DFT-r2SCAN predicts that ordered Sc3In0.5Al1.5 in #11 has a maximum sphere-projected spin moment of 0.32 μB.
r2SCAN+rVV10 predicts that C:H glass (54 at.% C and 46 at.% H, mass density 1.783 g cm⁻³) (remark: a learned potential made the glass) has a harmonic specific heat at 100 K of 0.252 J g⁻¹ K⁻¹, a harmonic specific heat at 150 K of 0.444 J g⁻¹ K⁻¹, a harmonic specific heat at 200 K of 0.639 J g⁻¹ K⁻¹, a harmonic specific heat at 250 K of 0.838 J g⁻¹ K⁻¹, a harmonic specific heat at 300 K of 1.04 J g⁻¹ K⁻¹ and a harmonic specific heat at 400 K of 1.42 J g⁻¹ K⁻¹.